DFT results

[r²SCAN] rhombohedral Tl2UOs3O12 [R-3m]: magnetization M = 0.04 μB per atom
[PBEsol] trigonal Hf2N2S [P-3m1], +0.75% uniaxial strain along [0001]: V/N = 14.1 Å³ per atom
[r²SCAN] orthorhombic YZrCu [Cmcm]: elastic modulus c11 = 124 GPa, elastic modulus c12 = 48.2 GPa, elastic modulus c13 = 57.9 GPa, elastic modulus c22 = 143 GPa, elastic modulus c23 = 48.4 GPa, elastic modulus c33 = 139 GPa
[r2SCAN+rVV10] tetragonal YCuSb2 [P4/nmm]: N(E) within ~0.2 eV of E_F = 0.293 states/eV per atom
[r²SCAN] monoclinic ordered Mg0.5Zn0.25Cd0.25Te [Pm], +2.4% biaxial strain in the (001) plane, other dimensions held (remark: without LO-TO splitting): highest Γ-point phonon frequency = 244 cm⁻¹
[HSEsol] skutterudite cobalt triarsenide [Im-3]: heat of formation = -0.34 eV atom⁻¹
[DD-RSH-CAM] rhombohedral Ba3Al(BO3)3 [R-3], antisite boron on the aluminum sublattice: (−/0) charge transition level above the VBM = 6.77 eV, (−/0) charge transition level below the CBM = 1.50 eV, (2−/−) charge transition level above the VBM = 6.83 eV, (2−/−) charge transition level below the CBM = 1.43 eV, (3−/2−) charge transition level above the VBM = 7.46 eV, (3−/2−) charge transition level below the CBM = 0.81 eV
[r2SCAN+U] TlNp2Br8 [P-1]: μ_0M_s = 0.24 T, spin polarization at the Fermi level = 100 %
[r²SCAN] orthorhombic Tl2PbCu(NO2)6 [Fmmm], (001) slab, terminated by N over 2 O and, on the other side, terminated by 2 O over PbCuN4O4: directionally averaged mean tensile surface stress f = 0.3 N/m
[r²SCAN] Sr3Ru4O12 [I4/mmm]: heat of formation = -1.81 eV atom⁻¹
[r²SCAN] PbCd2SeTe2 [Cm]: reciprocal of the direction-averaged inverse hole effective mass = 0.665 m₀
[OFR2] Ni5GeAs2, thin (001)-oriented layer, about 11 Å thick (on the ordered crystal's own axes), with Sb for the outermost As: N(E) within ~0.2 eV of E_F = 0.616 states/eV per atom
[PBEsol+DMFT at 600 K with a fixed double counting] nisbite (nickel diantimonide): magnetic-ion PDOS normalized to the total DOS at the poorer DMFT gap edge (0 when the gap is absent or determined by a wide band) = 0.00 %
[r²SCAN] orthorhombic BaCaZnBiAs [Cmc21]: heat of formation = -1.01 eV atom⁻¹
[r²SCAN] K2ZrO3 [Pnma]: ε_s = 8.6
[PBEsol] InAl5AsSb5 [P3m1]: reciprocal of the direction-averaged inverse hole effective mass = 0.145 m₀
[r²SCAN] Y2(CN2)3 [C2/m], (100) surface, ending in N over C: energy of filled surface states above the top of the valence band = 0.20 eV, tensile surface stress τ averaged over in-plane directions = 1.8 N/m
[r²SCAN] tetragonal Ag2AlBS4 [I-4]: modulus of rigidity = 23.2 GPa, elastic modulus = 63.6 GPa, ν = 0.37, crystallographic density D_x = 4.25 g/cm3, bulk modulus −V(∂P/∂V) = 82.6 GPa, Ranganathan–Ostoja-Starzewski anisotropy index = 0.42
[r²SCAN] orthorhombic Na2Cu(OH)4 (sodium tetrahydroxocuprate(II)) [Pna21]: O–H nearest-neighbor distance = 0.96 angstrom, Cu–O nearest-neighbor distance = 1.94 angstrom, Na–O nearest-neighbor distance = 2.26 angstrom
[r²SCAN] Ni6RuGa [Fmmm]: bare conduction-electron plasma energy E_p = 4.04 eV, lowest bare plasma energy over all polarisations = 3.53 eV, negative of the ratio of the real to the imaginary part of the permittivity at 633 nm = 0.49, solar absorptance α_s (opaque) = 31 %, T_vis of a 10 nm film = 18 %, hyperbolic spectral bandwidth Δ(ħω) = 0.00 eV
[r²SCAN] orthorhombic NbNi3Au2 [Cmmm]: heat of formation = -0.10 eV atom⁻¹
[HSE06] alpha-alumina [R-3c], defect pair of substitutional silicon on the aluminum site and substitutional silicon on the aluminum site (remark: some electrons of Si_Al(-3) may be the host's own): E_bind for E_F at the CBM (positive means attraction) = 0.88 eV
[r2SCAN+rVV10] In2GaF5 [I4mm]: elastic modulus c11 = 21.7 GPa, elastic modulus c12 = 14.4 GPa, elastic modulus c13 = 12.5 GPa, elastic modulus c33 = 19.8 GPa, elastic modulus c44 = 4.4 GPa, elastic modulus c66 = 3.5 GPa
[HSE06 + SOC] interface of In0.4375Al0.5625P with GaAs, strained to GaAs (110): barrier height for holes going from the first layer to the second layer = -0.797 eV, computed E_g(first layer) = 2.196 eV, computed E_g(second layer) = 1.304 eV